First-principles data

Compound & Space group & Functional & Remark & Result \\
\hline
Y6Zn23P & Fm-3m & r2SCAN & - & E above hull 0.0 meV atom⁻¹; crystal binding energy relative to isolated atoms 2.53 eV/atom; density of states at the Fermi level 0.32 per eV per atom; unrenormalized Sommerfeld coefficient γ$_{0}$ 22.5 mJ/(mol K²); D$_{calc}$ 6.78 g cm⁻³ \\
a-Sn$_{0.45}$In$_{0.35}$Zr$_{0.14}$Ge$_{0.06}$O$_{x}$ & - & r²SCAN+rVV10 & a learned potential made the glass & vibrational entropy at 300 K 2.44 k_B per atom; zero-point energy 66.8 meV atom⁻¹ \\